HSE06, with the vacuum from r2SCAN run on NaCaSb3O9(0001) surface (space group R-3, No. 148) finished: surface ionisation energy calculated with HSE06 = 6.41 eV, surface electron affinity χ calculated with HSE06 = 1.65 eV
HSE06, with the vacuum from r2SCAN+rVV10 run on NeAs4XeO6(0 1 0) surface (space group Cm, No. 8) finished: surface ionisation energy calculated with HSE06 = 6.82 eV, surface hybrid-functional (HSE06) electron affinity at the most stable facet = 1.29 eV